Calculated properties

Task: estimate the DFT-r2SCAN result for CaCu₂In₂ (C2/m).
Answer: bulk modulus K 62 GPa

Q: What does DFT-r2SCAN give for Ba₃Pt₃Ga₈ (Immm)?
A: The bulk modulus K is 58 GPa.

Task: estimate the r2SCAN+rVV10 result for TlHg₅Cl₁₁ (C2/m).
Answer: bulk modulus K 19 GPa

Task: estimate the PET-MAD-S 1.6+D3(BJ) (machine-learned potential) result for CdInAsS (R3m).
Answer: bulk modulus K 59 GPa

Q: What does r2SCAN+U give for GeV₃O₉ (Cc)?
A: The bulk modulus K is 51 GPa.

Task: estimate the r2SCAN+rVV10 result for C₁₀H₁₄ (P2₁/c).
Answer: bulk modulus K 9 GPa

Q: What does r2SCAN+rVV10 give for B₃AsSe₂ (P3m1)?
A: The bulk modulus K is 63 GPa.

Q: What does DFT-r2SCAN give for TiNiCuIn (F4̄3m)?
A: The bulk modulus K is 150 GPa.

Task: estimate the DFT-r2SCAN result for BaCr2S3 (Cmcm).
Answer: bulk modulus K 37 GPa

Q: What does DFT-r2SCAN give for SrIr₆Si₄ (P6̄m2)?
A: The bulk modulus K is 240 GPa.

Task: estimate the DFT-PBEsol result for Nb₂VMn (Fm3̄m).
Answer: bulk modulus K 212 GPa

Q: What does DFT-r2SCAN give for Ca3ZnAl (Cmcm)?
A: The bulk modulus K is 29 GPa.

Q: What does PET-OMat-S (machine-learned potential) give for ordered K₂S₀.₅Se₀.₅ (P4/mmm)?
A: The bulk modulus K is 18 GPa.

Task: estimate the DFT-r2SCAN result for Mg3InSn2 (Cmmm).
Answer: bulk modulus K 50 GPa

Task: estimate the r2SCAN+U result for CeMn(AsO4)2 (I-4m2).
Answer: bulk modulus K 128 GPa

Q: What does r2SCAN+U give for MgV₂O₆ (magnesium metavanadate) (Pbca)?
A: The bulk modulus K is 62 GPa.